Calculated properties

According to MACE-MPA-0 (machine-learned potential), NbMnRuAl in F-43m has a volume of the unit cell of 230.8 Å³, a number of atoms in the cell of 16 and a volume per atom of 14.43 Å³. At the r²SCAN level, In2MnZnF6 in Fm-3m shows a volume of the unit cell of 581.4 Å³, a number of atoms in the cell of 40 and a volume per atom of 14.53 Å³.